DFT results

r²SCAN gives HfZrO4 in Pc a conventional cell volume of 135.1 Å³ and a number of atoms in the cell of 12.

r²SCAN predicts that Ni2Pt3O8 in R-3m has a unit cell volume (hexagonal axes, 39 atoms) of 466.0 Å³.

LDA predicts that osbornite (TiN) has a unit cell volume (8 atoms) of 73.05 Å³.

r2SCAN+U predicts that PuLiO₄ in P2₁/c has a cell volume (12 atoms) of 155.0 Å³.